First-principles data

Task: estimate the HSE06 result for tetragonal Lu2PBi in P4/nmm.
Answer: cell volume per atom 28.8 A^3/atom

Q: What does r2SCAN+U give for monoclinic CsUP2O8 in C2/m?
A: The cell volume per atom is 18.6 A^3/atom.

Task: estimate the rigid-ion Morse (force field) result for trigonal Zn5MgO6 in P-3m1 (at 6 GPa).
Answer: cell volume per atom 8.9 A^3/atom

Q: What does SevenNet-l3i5 (machine-learned potential) give for V6WFe in P4/mmm?
A: The cell volume per atom is 13.4 A^3/atom.